Compound  Space group  Method  Result
cubic germanium telluride  Fm-3m  PET-MAD-S 1.6 (machine-learned potential)  cell volume V (8 atoms) 213.2 Å³
scandium zirconium nitride Sc5ZrN6  C2/m  MACE-MPA-0 (machine-learned potential)  cell volume V (Z = 2) 278.0 Å³; volume per atom 11.58 Å³
Sr4AgZn2  I4/mmm  DFT (r2SCAN)  cell volume V (Z = 2) 474.9 Å³
inverse perovskite LiSrH3  Pm-3m  DFT-PBEsol  cell volume V (Z = 1) 52.83 Å³
manganese nickel oxide Mn2NiO3  P-3m1  DFT (r2SCAN)  cell volume V (6 atoms) 60.71 Å³
intermetallic ZrPd2Ga  Fm-3m  MACE-MPA-0 (machine-learned potential)  cell volume V 269.8 Å³; number of formula units Z 4
intermetallic Co2Pt  P-3m1  r2SCAN+rVV10  cell volume V (Z = 1) 37.33 Å³
magnesium cadmium zinc telluride MgCd3ZnTe5  Cm  SevenNet-l3i5 (machine-learned potential)  cell volume V 691.8 Å³; number of atoms in the cell 20
magnesium lanthanum hafnium oxide MgLa2HfO6  R3  DFT (r2SCAN)  cell volume V (hexagonal axes) 389.4 Å³; number of formula units Z 3; volume per atom 12.98 Å³
Pt5Ag4  I4/mmm  SG4  cell volume V (Z = 2) 279.5 Å³
Pb5Se2Te3  I4/mmm  DFT (r2SCAN)  cell volume V 656.0 Å³; number of formula units Z 2
Sn2SiGe7C10  C2  DFT-PBE  cell volume V 514.9 Å³; number of formula units Z 2
Ba2SiO2S2  P2_1/m  DFT (r2SCAN)  cell volume V (14 atoms) 309.0 Å³
CsCuClBr  Cmcm  MACE-MPA-0 (machine-learned potential)  cell volume V (16 atoms) 515.4 Å³
cesium nickel hafnium sulfide CsNiHfS3  Cmcm  DFT (r2SCAN)  cell volume V 562.8 Å³; number of atoms in the cell 24
hafnium zirconium selenide HfZr3Se8  P-4m2  MACE-MPA-0+D3(BJ) (machine-learned potential)  cell volume V 278.4 Å³; number of formula units Z 1; volume per atom 23.20 Å³
tantalum vanadium carbide TaVC2  P-6m2  RPBE  cell volume V 41.19 Å³; number of atoms in the cell 4
copper vanadium telluride Cu2VTe4  P-42m  SCAN+rVV10  cell volume V (Z = 1) 188.7 Å³; volume per atom 26.96 Å³
Li2RhF7  Cccm  DFT-PBE  cell volume V (40 atoms) 566.4 Å³
hafnium vanadium oxide HfVO4  C2/m  DFT (r2SCAN)  cell volume V 311.0 Å³; number of atoms in the cell 24
barium calcium niobium oxide BaCaNb2O6  Amm2  MACE-MPA-0 (machine-learned potential)  cell volume V 275.5 Å³; number of formula units Z 2
titanium zirconium nitride TiZr2N  Immm  optPBE-vdW  cell volume V (8 atoms) 136.6 Å³
intermetallic YZn2Ga2  I4/mmm  hybrid DFT (HSE06)  cell volume V 183.0 Å³; number of formula units Z 2
NaCl-type lanthanum nitride  -  AM05  cell volume V 145.0 Å³; number of formula units Z 4